At the rev-vdW-DF2 level, cubic Co$_4$NiTi (space group F$\bar{4}$3m, No. 216) shows a density of states within about 0.2 eV of the Fermi energy of 1.589 states/eV per atom, a spin polarization P close to the Fermi level of -72.36 % and a maximum site-projected spin moment of 1.364 Bohr magnetons. At the SG4 level, W2ReS4Se2 (space group Cm) shows a density of states within about 0.2 eV of the Fermi energy of 0.513 states/eV per atom. According to HSE06 hybrid DFT, cubic Rh$_2$LiGe (space group Fm$\bar{3}$m, No. 225) (in the unit cell of LiCu$_2$Ge) has a density of states within about 0.2 eV of the Fermi energy of 0.207 states/eV per atom and an average band velocity magnitude at E$_F$ of 10.50 10⁵ m/s. At the r2SCAN meta-GGA level, orthorhombic GaTiSi (space group Cmcm, No. 63) ((001) plane strained biaxially by -1.2%) shows a density of states within about 0.2 eV of the Fermi energy of 0.477 states/eV per atom, a strain-induced change in total energy of 3.110 meV atom⁻¹ and a ⟨σ$_∥$⟩ (tension positive) of -2.991 GPa. At the r2SCAN meta-GGA level, Ti3VC2Si2 (space group Pm) (remark: doubtful: the average over energy may be far from the value at the Fermi level itself, and can even change the other way) shows a density of states within about 0.2 eV of the Fermi energy of 0.543 states/eV per atom. According to v2-sregTM, tetragonal Bi$_4$Ni (space group P4/nbm, No. 125) has a density of states within about 0.2 eV of the Fermi energy of 0.484 states/eV per atom. At the DFT (PBEsol) level, tetragonal Ga$_2$MoHf$_2$ (space group P4/mbm, No. 127) shows a density of states within about 0.2 eV of the Fermi energy of 0.560 states/eV per atom. According to r2SCAN meta-GGA, rhombohedral Bi$_2$CaHg$_2$Na$_2$ (space group R$\bar{3}$m, No. 166) ((0001) plane strained biaxially by +2%) has a density of states within about 0.2 eV of the Fermi energy of 0.314 states/eV per atom and a ⟨σ$_∥$⟩ (tension positive) of 1.320 GPa. According to HSE06 hybrid DFT, MgScGa (space group P63/mmc) has a density of states within about 0.2 eV of the Fermi energy of 0.156 states/eV per atom. At the DFT (PBEsol) level, SrAuZn2Ga (space group Imm2) shows a density of states within about 0.2 eV of the Fermi energy of 0.487 states/eV per atom, a G$_H$ of 22.47 GPa, a VRH-averaged elastic modulus E of 60.62 GPa, a polarization-averaged intraband plasma energy of 5.558 eV, a (ρλ)_avg over directions of 12.23 10⁻¹⁶ Ω m² and a polycrystalline Poisson's ratio ν (Hill average) of 0.349. According to optB88-vdW, NbMoAuAl5 (space group Pmm2) has a density of states within about 0.2 eV of the Fermi energy of 0.348 states/eV per atom. At the rev-vdW-DF2 level, B19 PtTi (space group Pmma, No. 51) (+2% biaxial strain parallel to (001), zero out-of-plane strain) shows a density of states within about 0.2 eV of the Fermi energy of 1.058 states/eV per atom and an average band velocity magnitude at E$_F$ of 3.189 10⁵ m/s. At the DFT (PBEsol) level, orthorhombic ordered Ti$_{0.5}$Hf$_{0.5}$Si (space group Pmc2$_1$, No. 26) (in the unit cell of TiNbSi$_2$) shows a density of states within about 0.2 eV of the Fermi energy of 0.244 states/eV per atom. At the DFT-LDA level, orthorhombic PtSi ((100) plane strained biaxially by +1.5%) shows a density of states within about 0.2 eV of the Fermi energy of 0.238 states/eV per atom, a strain-induced change in total energy of 6.435 meV atom⁻¹ and a ⟨σ$_∥$⟩ (tension positive) of 4.390 GPa. At the r2SCAN meta-GGA level, orthorhombic ZnLu$_2$Sb (space group Amm2, No. 38) shows a density of states within about 0.2 eV of the Fermi energy of 0.540 states/eV per atom, an average band velocity magnitude at E$_F$ of 4.356 10⁵ m/s, a polarization-averaged intraband plasma energy of 3.556 eV and a (ρλ)_avg over directions of 18.69 10⁻¹⁶ Ω m². According to LDA (VWN), TiNbGe (space group P-62m) has a density of states within about 0.2 eV of the Fermi energy of 0.769 states/eV per atom. At the DFT (PBEsol) level, tetragonal Pd$_3$Pt$_2$Fe$_3$ (space group P$\bar{4}$m2, No. 115) (in the unit cell of Fe$_3$Pt$_2$Ni$_3$) shows a density of states within about 0.2 eV of the Fermi energy of 0.939 states/eV per atom, a spin polarization P close to the Fermi level of -24.99 % and a maximum site-projected spin moment of 2.692 Bohr magnetons. According to DFT (PBEsol), tetragonal RuMoW (space group P4/nmm, No. 129) has a density of states within about 0.2 eV of the Fermi energy of 0.734 states/eV per atom, a G$_H$ of 90.67 GPa, a VRH-averaged elastic modulus E of 245.7 GPa, a stiffness matrix element C11 of 377.3 GPa, a stiffness matrix element C12 of 279.6 GPa and a stiffness matrix element C13 of 230.4 GPa. According to AM05, tetragonal AgNiMg$_2$ (space group P4/mmm, No. 123) has a density of states within about 0.2 eV of the Fermi energy of 0.459 states/eV per atom and an average band velocity magnitude at E$_F$ of 6.413 10⁵ m/s. At the WC level, tetragonal ordered Zr$_2$In$_{0.5}$Ga$_{0.5}$ (space group I422, No. 97) shows a density of states within about 0.2 eV of the Fermi energy of 1.035 states/eV per atom. At the r2SCAN+D3(BJ) level, NbS2 (space group R-3m) (-0.5% biaxial strain in the (0001) plane) shows a density of states within about 0.2 eV of the Fermi energy of 0.595 states/eV per atom, an average band velocity magnitude at E$_F$ of 4.477 10⁵ m/s, a strain-induced change in total energy of 0.576 meV atom⁻¹ and a ⟨σ$_∥$⟩ (tension positive) of -0.972 GPa. At the DFT (PBEsol) level, tetragonal CuRh$_5$ (space group P4/mmm, No. 123) shows a density of states within about 0.2 eV of the Fermi energy of 1.286 states/eV per atom. At the HSE06 hybrid DFT level, tetragonal ZnBa$_4$ (space group I4/mmm, No. 139) shows a density of states within about 0.2 eV of the Fermi energy of 1.218 states/eV per atom, a G$_H$ of 6.65 GPa, a VRH-averaged elastic modulus E of 16.48 GPa, a stiffness matrix element C11 of 26.73 GPa, a stiffness matrix element C12 of 1.63 GPa and a stiffness matrix element C13 of 6.19 GPa. According to MS-PBEl, rhombohedral Au$_3$In$_2$As$_5$ (space group R3m, No. 160) (in the unit cell of In$_2$Au$_3$Sb$_5$) has a density of states within about 0.2 eV of the Fermi energy of 0.653 states/eV per atom.